Simulation summary

monoclinic potassium trimolybdate (C2/c) by r2SCAN0 -> unit cell volume (Z = 4) 967.2 Å³
cubic Sr$_{4}$Ga$_{10}$Sn$_{13}$ (I$\bar{4}$3m) by PBEsol -> conventional cell volume 1488 Å³, number of atoms in the cell 54, volume per atom 27.56 Å³
orthorhombic TiBr$_{2}$I$_{2}$ (Cmmm) by r2SCAN+D3(BJ) -> cell volume V 322.8 Å³, number of formula units Z 2, volume per atom 32.28 Å³
trigonal RbNaTeBr$_{6}$ (P312) by PET-MAD-S 1.6 (machine-learned potential) -> volume of the unit cell 353.5 Å³, number of formula units Z 1
ilmenite-type cadmium metastannate by vdW-DF -> volume of the unit cell (hexagonal axes) 428.3 Å³, number of formula units Z 6, volume per atom 14.28 Å³
monoclinic Cu$_{2}$HgAl$_{2}$S$_{5}$ (Cm) by MACE-MPA-0 (machine-learned potential) -> cell volume V 406.3 Å³, number of formula units Z 2
elpasolite Cs2KBiF6 by PBE -> volume of the conventional unit cell 933.2 Å³, number of atoms in the cell 40
low cristobalite (silica) by LDA -> unit cell volume (Z = 4) 151.5 Å³, volume per atom 12.63 Å³
orthorhombic RuPtO$_{4}$ (Cmmm) by HSE06 (remark: doubtful) -> unit cell volume 127.2 Å³, number of formula units Z 2
rhombohedral barium manganese carbonate (R$\bar{3}$m) by r2SCAN+U -> cell volume V (hexagonal axes, Z = 3) 385.8 Å³
tetragonal rhodium aluminide (P4/mmm) by r2SCAN -> unit-cell volume 26.42 Å³, number of formula units Z 1, volume per atom 13.21 Å³
spinel ZnCr2S4 (Fd-3m) by vdW-DF3-opt2 -> volume of the unit cell (Z = 8) 980.0 Å³, volume per atom 17.50 Å³